First-principles data

η-Cu2In (space group P63/mmc) by GGA-PBEsol => unit cell volume 88.02 Å³, number of atoms in the cell 6, volume per atom 14.67 Å³
AgMoZr6 (space group I4/mmm) by r²SCAN => cell volume V (16 atoms) 338.6 Å³, volume per atom 21.16 Å³
Co3TaSi5 (space group I-4m2) by r²SCAN => cell volume 240.8 Å³, number of formula units Z 2
In4Au2Y3 (space group C2/m) by r²SCAN => unit cell volume 433.1 Å³, number of atoms in the cell 18
PbSi3C2Ge2 (space group Cm) by GGA-PBE => cell volume V (Z = 2) 276.0 Å³
orthorhombic tridymite (SiO2) (space group C222_1) by GGA-PBE => unit cell volume 376.3 Å³, number of formula units Z 8
SnGeSi8 (space group Cm) by GFN1-xTB (tight binding) => cell volume 459.4 Å³, number of formula units Z 2, volume per atom 22.97 Å³
rock-salt GeTe by rSCAN => unit cell volume (8 atoms) 212.6 Å³